Computed values

With EAM (force field), we obtain for Fe3Pt2Co3 in P-4m2 a volume of 11.9 Å³/atom.
With r²SCAN+D4, we obtain for trigonal disodium sulfite in P-3 a formation energy of -1.84 eV/atom. Experimentally, Na2SO3 (P-3) has a formation enthalpy of -260.6 kcal/mol, or -1.883 eV/atom (hexagonal).
Calculations on cubic ThMg2 in Fd-3m with r2SCAN yield a resistivity rise at 300 K of 0.34 % per K, a resistivity at 77 K of 13 μΩ cm, a resistivity of 8nm wire along best of three axes at 300 K of 76 μΩ cm, a current weighted mean free path at 300 K of 3.0 nm, a Drude lifetime at 300 K of 6.3 fs and an electronic thermal conductivity by Wiedemann Franz at 300 K of 13 W/(m K).
With r2SCAN, we obtain for trigonal Zn4B2S6O25 in P-3 a nearest neighbours (B–O) of 1.35 Å, a nearest neighbours (S–O) of 1.45 Å and a nearest neighbours (Zn–O) of 2.01 Å.